First-principles data

Q: What does r²SCAN give for Sr5ZrTi4O15 (space group R-3m)?
A: The cell volume (hexagonal axes) is 927.7 Å³ and the number of formula units Z is 3.

Q: What does r2SCAN+U give for Co₃Cs₅O₈ (space group C2, monoclinic)?
A: The volume of the unit cell is 685.1 Å³ and the number of atoms in the cell is 32.

Q: What does GGA-PBE give for Ta₂NbV₂C₅ (space group Imm2, orthorhombic)?
A: The cell volume is 208.9 Å³ and the number of formula units Z is 2.

Q: What does GGA-PBEsol give for Cu₂Na (space group P6/mmm, hexagonal)?
A: The cell volume (3 atoms) is 44.28 Å³.

Q: What does PET-OMat-S (machine-learned potential) give for CdHg2S3 (space group Cc)?
A: The unit-cell volume is 640.6 Å³ and the number of atoms in the cell is 24.

Q: What does GGA-PBE give for Ti3NbN4 (space group I4/mmm)?
A: The cell volume V (Z = 2) is 158.6 Å³.

Q: What does r2SCAN+rVV10 give for Ga₃Sc₁₀Sb₃ (space group P6̄2m, hexagonal)?
A: The volume of the conventional unit cell (16 atoms) is 346.9 Å³.

Q: What does MACE-MPA-0 (machine-learned potential) give for Mn4FeNi5 (space group P2/m)?
A: The conventional cell volume is 111.5 Å³ and the number of formula units Z is 1.